Calculated properties

We ran r2SCAN on La<sub>2</sub>Rh<sub>3</sub>PtSi<sub>4</sub> (lanthanum rhodium platinum silicide) in #115 and found that its interband ε<sub>2</sub> at 3 eV is 11 and its interband ε<sub>2</sub> at 5 eV is 8.2.

When Fe2Si in P-62m (at 6 GPa) is calculated with WC, the total magnetic moment per atom is 1.07 Bohr magnetons per atom.

When the Y-Ni-Ga compound YNi<sub>3</sub>Ga<sub>2</sub> in #191 is calculated with r2SCAN, the free-carrier plasma frequency is 4.0 eV, the rms electron speed at E<sub>F</sub> is 0.44 ×10⁶ m/s, the logarithmic moment ω<sub>ln</sub> of the Eliashberg function is 15 meV, the root-mean-square phonon energy ħω_2 weighted by electron–phonon coupling is 18 meV, the λ⟨(ħω)²⟩ is 94 meV² and the phonon energy ħω where cumulative λ(ω) reaches λ/2 is 15 meV.

We ran r²SCAN+rVV10 on Cs<sub>6</sub>HCl<sub>3</sub>F<sub>2</sub> in #12 and found that its hole effective mass along a direction 2° from [10−1] is 6.5 m₀ and its hole effective mass along a direction 3° from [101] is 40 m₀.

When Cu2Co2In3Sn in Pmm2 (on the lattice of Cu2Au2In3Sn) is calculated with r2SCAN, the spin polarization near the Fermi level is -38.09 % and the largest local spin magnetic moment μ<sub>spin</sub> is 1.782 μ_B.

We ran r2SCAN on PdHgF6 in R-3 (on the lattice of NiHgF6) and found that its static dielectric constant ε<sub>0</sub> is 7.2.

When conduction electrons in ordered Sc<sub>0.125</sub>Al<sub>0.875</sub>N in #8 is calculated with HSE06 + spin-orbit coupling, the maximum power factor per unit relaxation time (PF/τ) for Seebeck magnitudes ≥ 100 μV/K at 300 K is 2.3 ×10¹⁰ W/(m K² s) and the maximum power factor per unit relaxation time (PF/τ) for Seebeck magnitudes ≥ 100 μV/K at 600 K is 6.7 ×10¹⁰ W/(m K² s).

When Cmcm Pd3Te2(010) on F-43m BP(110) is calculated with r²SCAN+rVV10 with HSE06 band edges (remark: this method failed a lab check: a barrier's change between two metals on one substrate), the barrier height Φ<sub>Bn</sub> is 1.35 eV and the barrier height Φ<sub>Bp</sub> is 0.605 eV.

When Fr<sub>2</sub>TaSCl<sub>5</sub> in #107 is calculated with HSE06, the calculated energy gap is 3.41 eV.

When Cs2KZn2F7 in I4/mmm is calculated with HSE06, the calculated direct gap E<sub>g</sub>^dir is 7.75 eV and the calculated E<sub>g</sub> (with SOC) is 6.65 eV.

When LaY<sub>2</sub>ScSe<sub>6</sub> (lanthanum yttrium scandium selenide) in #146 (T/K = 300) is calculated with r²SCAN+rVV10, the phonon thermal conductivity in the a direction inside one 100 nm grain is 1.0 W/(m·K), the κ<sub>L</sub> along b in a single 100 nm grain is 1.0 W/(m·K) and the lattice thermal conductivity along the c axis within a single 100 nm grain is 1.3 W/(m·K).

We ran r2SCAN on NaAc(TeO<sub>3</sub>)<sub>2</sub> in #15 and found that its ΔE<sub>hull</sub> is 42 meV per atom, its E<sub>coh</sub> is 4.58 eV per atom, its ρ is 5.63 g/cm^3 and its energy of formation including the spin-orbit interaction is -1.945 eV per atom.

When Cs<sub>2</sub>Rb<sub>2</sub>CdSb<sub>2</sub> (cesium rubidium cadmium antimonide) in #166 is calculated with r²SCAN+rVV10 shifted to the HSE06 gap, the calculated excess of the optical onset over the energy gap is 0.74 eV, the photon energy hν at the 10 per micron onset of direct absorption is 2.28 eV, the optical absorption coefficient for vertical transitions at a wavelength of 589 nm is 3.0 per μm and the ideal solar cell efficiency for a 0.5 μm thick absorber with direct absorption only is 14.7 %.

When the Mn-Co-Cu-Zn compound Mn<sub>4</sub>Co<sub>3</sub>CuZn<sub>8</sub> in #69 is calculated with PBEsol, the V/N is 12.3 Å^3/atom.

We ran r2SCAN on BaIrSn5 in P4/mmm and found that its V/N is 26.2 Å^3/atom.

We ran r²SCAN+D3(BJ) on As<sub>2</sub>S<sub>2</sub>Se in #160 (biaxial ε<sub>∥</sub> = +1%, (0001) plane) and found that its calculated energy gap is 0.76 eV. Measurements on unstrained As2S2Se (amorphous) find an optical gap of 1.79 eV (298 K, glass; edge at 15% transmission, 0.178 cm thick (absorption about 8 cm-1), optical transmission).

When Bi<sub>2</sub>AlCrO<sub>6</sub> (bismuth aluminum chromium oxide) in #146 is calculated with r²SCAN+U, the m<sub>h</sub>* (ab plane) is 2.7 m₀ and the m<sub>h</sub>* along c is 46 m₀.

When Sb<sub>Te</sub> in BaGeTeO<sub>6</sub> in #149 is calculated with r²SCAN with HSE06 band edges (remark: further charges may be stable), the transition level ε(0/-1) measured from the VBM is 1.84 eV and the transition level ε(0/-1) measured down from the CBM is 3.19 eV.

When In3AlP2As2 in Amm2 (+1% uniaxial strain along [001]) is calculated with PBEsol, the total energy per atom referenced to zero strain is 0.454 meV per atom and the stress along the uniaxial loading direction (positive for tension) is 0.581 GPa.

We ran r2SCAN on MgZrNi<sub>2</sub>Sb<sub>2</sub> (magnesium zirconium nickel antimonide) in #122 and found that its per-axis rms displacement of Mg atoms from equilibrium at 298 K is 0.090 Å, its per-axis rms displacement of Zr atoms from equilibrium at 298 K is 0.063 Å, its per-axis rms displacement of Ni atoms from equilibrium at 298 K is 0.072 Å and its per-axis rms displacement of Sb atoms from equilibrium at 298 K is 0.066 Å.

We ran r²SCAN+D3(BJ) on neutral V<sub>S</sub> in MoSSe in #51 (pure-element reservoirs, 24-atom supercell) and found that its formation enthalpy is 3.43 eV.

When perovskite TlCrO<sub>3</sub> is calculated with r²SCAN+U, the n-type DOS effective mass is 0.36 m₀, the effective density of states in the conduction band at 300 K is 5.5e+18 cm^-3, the gap to the next-higher conduction band in the same spin channel is 1.80 eV, the effective mass (holes) is 3.1 m₀, the hole DOS effective mass is 3.1 m₀ and the VB effective density of states at 300 K is 1.4e+20 cm^-3.

When a (001)-oriented surface of Mg-Ag-In compound Mg<sub>4</sub>Ag<sub>2</sub>In<sub>5</sub> in #10 (outermost layer In, subsurface MgIn) is calculated with r2SCAN, the work function φ is 4.10 eV.

We ran r²SCAN+rVV10 on K<sub>2</sub>Tl<sub>2</sub>P<sub>2</sub>S<sub>6</sub> in #12 and found that its mean Bader basin volume V<sub>Bader</sub> of K is 21.3 Å^3, its mean Bader basin volume V<sub>Bader</sub> of Tl is 32.6 Å^3, its mean Bader basin volume V<sub>Bader</sub> of P is 11.0 Å^3 and its mean Bader basin volume V<sub>Bader</sub> of S is 32.0 Å^3.

We ran HSE06 on BaSr<sub>2</sub>S<sub>3</sub> (barium strontium sulfide) in #15 and found that its relative energy vs. Immm ordering is -0.369 meV per atom and its hole effective mass (harmonic mean over directions) is 0.553 m₀.

When the (001) surface of HfCuGeAs in P4/nmm (slab: large) is calculated with RPBE, the RPBE adsorption energy of H is -0.30 eV, the RPBE adsorption energy of Cl is -1.06 eV and the hydrogen adsorption energy minus chlorine adsorption energy calculated with the RPBE functional is 0.75 eV.

We ran HSE06 on Rb2Cr2O(AsO4)2 in Pnma and found that its max abs(m) in Cr atomic spheres is 2.42 μ_B.

We ran r2SCAN on dihafnium silicide in #194 and found that its interband ε<sub>2</sub> at 0.5 eV is 81, its interband ε<sub>2</sub> at 0.75 eV is 65, its interband ε<sub>2</sub> at 1 eV is 50, its interband ε<sub>2</sub> at 1.25 eV is 37, its interband ε<sub>2</sub> at 1.5 eV is 29 and its interband ε<sub>2</sub> at 2 eV is 20.

We ran r²SCAN+U on PuTcF<sub>7</sub> (plutonium technetium fluoride) in #4 and found that its EFG tensor eigenvalue V<sub>zz</sub> for Tc is 1.11 ×10²¹ V/m², its electric field gradient asymmetry η at the technetium nucleus is 0.57, its unsigned quadrupole coupling constant (QCC) of Tc is 3.45 MHz and its highest Tc NQR frequency is 0.560 MHz.

We ran HSE06+D3(BJ) on Hf<sub>2</sub>TaWS<sub>4</sub>Se<sub>4</sub> in #12 and found that its V/N is 20.1 Å^3/atom.

We ran r²SCAN with HSE06's shift on melt-quenched amorphous SiBBaO<sub>x</sub> (Si:B:Ba = 40:36:24) (remark: a learned potential made the glass) and found that its calculated Tauc gap energy E<sub>T</sub> is 6.414 eV and its index of refraction at 633 nm is 1.581.

We ran r2SCAN on MnPt<sub>7</sub>Ge<sub>2</sub> (manganese platinum germanide) in #139 and found that its total magnetic moment per atom is 0.00 Bohr magnetons per atom.